Simulation summary

Gd4Zr3O12 (P1, #1) by r2SCAN → calculated least direct gap slope with log volume 0.57 eV, log moment slope with log volume 0.02, hydrostatic bulk modulus 168 GPa
erniggliite (Tl2SnAs2S6), at T = 300 K by r2SCAN+rVV10 → median speed (heat carriers along the best direction) 1.0 km/s, median lifetime (heat carriers along the best direction) 1.4 ps
RaLuF5 (C2/c) by r2SCAN → energy above hull 13 meV/atom, cohesive energy 5.74 eV/atom, density 7.69 g/cm³, formation energy with spin-orbit coupling -4.284 eV/atom
Y2Mg2Ge3 (C2/m, #12) by r2SCAN → calculated band gap 0.00 eV
C10H7Cl2NO (P-1, #2) by HSE06 → calculated band gap 3.31 eV
TlCuUSe4 (P21/m) by r2SCAN+rVV10 → states at Fermi level with spin-orbit coupling 0.17 per eV per atom
K4RhIr3S8 (R-3m, #166) by r2SCAN + SOC → valence spin splitting 0.00 meV, valence spin splitting coefficient α 0.00 eV Å, conduction spin splitting 0.00 meV, conduction spin splitting coefficient α 0.00 eV Å
ordered Mg0.25Cd0.75S (R3m, #160), (10-10) biaxial strain, ε = -3% by PET-OMAD-S (machine-learned potential) → lowest optical phonon at the zone centre (negative if imaginary) 30.13 cm⁻¹
V5MoMn4 (P4/mmm) by r2SCAN → states at the Fermi level per eV per atom of its element (V 3d) 0.41, states at the Fermi level per eV per atom of its element (Mo 4d) 0.24, states at the Fermi level per eV per atom of its element (Mn 3d) 0.27
Ca4O3F2 (C2/m, #12), at T = 300 K by r2SCAN → median free path (heat carriers) 22 nm, median speed (heat carriers) 3.4 km/s, median lifetime (heat carriers) 5.4 ps
HoCo3B2 (P6/mmm, #191) by r2SCAN → permittivity at 633 nm (ε1) -1.2, permittivity at 633 nm (ε2) 21
YRh3Si7 (R-3c, #167) by r2SCAN → plasma frequency 1.57 eV, rms Fermi velocity 3.37 ×10⁵ m/s, resistivity times mean free path 72.9 ×10⁻¹⁶ Ω m², lowest plasma frequency 0.99 eV, highest plasma frequency 1.78 eV, resistivity times mean free path along best axis 57.5 ×10⁻¹⁶ Ω m²
AcScWO6 (P-31c, #163) by r2SCAN → energy above hull 34 meV/atom, cohesive energy 6.87 eV/atom, density 7.01 g/cm³, formation energy with spin-orbit coupling -3.244 eV/atom
Mn3Si2Se6 (P-31c) by r2SCAN → field gradient Vzz (Si) -3.50 ×10²¹ V/m², field gradient's asymmetry (Si) 0.00, field gradient Vzz (Se) 23.2 ×10²¹ V/m², field gradient's asymmetry (Se) 0.36
MgIrSn (P4/nmm, #129) by r2SCAN → interband ε2 (0.5 eV) 13, interband ε2 (0.75 eV) 6.2, interband ε2 (1 eV) 7.2, interband ε2 (1.25 eV) 13, interband ε2 (1.5 eV) 15, interband ε2 (2 eV) 18
TiRu2O6 (Cmmm, #65) by r2SCAN → volume 10.5 Å³ per atom
RbTiVBr6 (C2/c, #15) by HSE06 → calculated least direct gap 2.23 eV
Co3S4 (Fd-3m), double counting: fixed, bands: r2scan, kelvin: 600 by r2SCAN+DMFT at 600 K with a fixed double counting, paramagnetic → paramagnet's gap by DMFT 0.0 eV, paramagnet's largest lasting local moment along one axis by DMFT 1.26 μB, largest instantaneous local moment along one axis by DMFT 1.78 μB
ordered NaIn0.5Ga0.5Te2 (I-42m, #121) by r2SCAN → energy of formation -0.69 eV per atom
Se0.56As0.31Ge0.13 glass by r2SCAN with HSE06's shift (remark: a learned potential made the glass) → refractive index at 1550 nm 2.757
ScZr4Os5(111) (P4/m, #83) by r2SCAN → work function 3.80 eV
Cs2LiAg3F12 (R-3, #148) by r2SCAN → mean electron mass 13.00 electron masses
rutile SnO2 (P42/mnm), no spin by r2SCAN → energy of formation -1.87 eV per atom [measured: SnO2 (rutile, P42/mnm): formation enthalpy = -138.8 kcal/mol, or -2.006 eV/atom]
beta-Y2Si2O7 (C2/m), holes by r2SCAN + SOC → highest power factor over relaxation time (300 K) 13 ×10¹⁰ W/(m K² s), highest power factor over relaxation time (600 K) 22 ×10¹⁰ W/(m K² s), highest power factor over relaxation time (900 K) 24 ×10¹⁰ W/(m K² s)
RuOsTe4 (P2/m, #10) by r2SCAN → electrons per atom (filled shells, Te 5p) 4.0, band centre from the valence band top (filled shells, Te 5p) -3.99 eV
Ba3Ta4O12 (Im-3m, #229) by r2SCAN+rVV10 → density 8.39 g/cm³, energy above competing phases 25 meV/atom, cohesive energy 7.17 eV/atom, states at Fermi level 0.18 per eV per atom
Ti5W4 (P-3m1, #164), at the lattice parameters of V5W4 by r2SCAN → resistivity at 300 K 63.1 μΩ cm
SrGe2VO7 (C2, #5) by r2SCAN+U → hole mass (at 2° from [101]) 7.5 m_e, hole mass (at 20° from [10−1]) 33 m_e, hole mass (along b) 39 m_e
BaIn2Ge2 (I4/mmm, #139) by r2SCAN → unscreened plasma energy of free electrons 6.06 eV, least unscreened plasma energy over polarisations 2.23 eV, lowest plasmon 11.20 eV, sunlight absorbed by an opaque piece 39 %, daylight through a 10 nm film 24 %, width of hyperbolic range 0.87 eV
AgZn2AlSe4 (I-42m) by r2SCAN + SOC → undoped Seebeck coefficient (a, 900 K) -743 μV/K, undoped Seebeck coefficient (c, 900 K) -731 μV/K
ordered Ba0.5Sr0.5LaF5 (I4/mmm, #139) by r2SCAN → volume 14.9 Å³ per atom
Ag5PTe4Br2 (Amm2, #38) by r2SCAN+rVV10 → mean Bader basin volume (Ag) 22.1 Å³, mean Bader basin volume (P) 20.4 Å³, mean Bader basin volume (Te) 33.6 Å³, mean Bader basin volume (Br) 30.8 Å³